DFT results

Formula, Symmetry, Functional, Remark, Magnetic moment [μB per formula unit]
orthorhombic B4MoReW2, Pmm2, r2SCAN, -, 0.00
cubic Nb7Zr, Im-3m, r2SCAN, -, 0.00
zircon O4ScV, -, r2SCAN, -, 0.00
inverse Heusler CoMn2Si, -, r2SCAN+rVV10, -, 3.0
orthorhombic CoF4Pd, Cmmm, LAK, "doubtful: the run may have ended in a false, metastable or unconverged electronic or spin state; another spin order may be lower", 3.31
tetragonal As4MnPd3Sr2, P-4m2, r2SCAN, -, 0.00
orthorhombic BaPbThZr5, Cmcm, PBEsol, -, 0.00
hexagonal CoSb2Y2, P6_3/mmc, PBE, another spin order may be lower, 0.96
Fe2Co3Ni3, P4mm, MS2, another spin order may be lower, 12.69
orthorhombic Pt3V, Fmmm, AM05, another spin order may be lower, 0.51
hexagonal Bi3BrLa5, P6_3/mcm, r2SCAN+rVV10, -, 0.00
rhombohedral GaNa4O4V, R-3m, r2SCAN+U, -, 0.21
Mg2Co3Ga4, Fmmm, r2SCAN, -, 0.00
rhombohedral FeInLa2O6, R-3, optB86b-vdW, not the ground state, 5.01
hexagonal CCaCsFO3, P-62m, r2SCAN, -, 0.00
monoclinic Na2S5SiZn2, P2_1, r2SCAN, -, 0.00
trigonal Ge2Ta3V6W, P3m1, PBEsol, -, 0.00
tetragonal As2CsTcTi, I-4m2, r2SCAN, -, 0.00
full-Heusler Co2FeGa, -, r2SCAN, -, 5.2
monoclinic Ga3N4Sc, Cm, HSE06, -, 0.00
double perovskite La2NaO6Ru, -, r2SCAN, -, 0.00
SrBiO3, P21/c, HSE06, -, 0.00
rhombohedral CrO3V, R-3, r2SCAN+rVV10, -, 0.00
C15 HfV2, Fd-3m, MS2, in its own antiferromagnetic order, 0.00